DFT results

HSE06 predicts that orthorhombic aluminum titanate in Pbam, orthorhombic has a unit cell volume (16 atoms) of 182.7 Å³.

r2SCAN gives monoclinic AgCaLaTe3 in P2_1/m, monoclinic a unit cell volume of 382.1 Å³ and a number of formula units Z of 2.

MACE-MPA-0 (machine-learned potential) gives orthorhombic CoIrSi2 in Pmn2_1, orthorhombic (remark: doubtful: it relaxed to a cell whose proportions differ from the given one's by over 8%) a unit cell volume (Z = 2) of 105.9 Å³.

r2SCAN predicts that La6Ru3Te in P21/m has a unit cell volume of 599.4 Å³, a number of formula units Z of 2 and a volume per atom of 29.97 Å³.